- rhombohedral CdZn3Se3Te [R3m, no. 160]: PET-OMAD-S (machine-learned potential) cell volume V (hexagonal axes) 603.4 Å³, number of atoms in the cell 24
- rhombohedral mercuric oxide [R3m, no. 160]: revPBE cell volume V (hexagonal axes, Z = 3) 112.5 Å³, volume per atom 18.74 Å³
- tetragonal W2TaB2 [P4/mbm, no. 127]: LAK cell volume V 120.5 Å³, number of formula units Z 2
- tetragonal Be4ThN4 [I422, no. 97]: DFT (r2SCAN) cell volume V (18 atoms) 200.7 Å³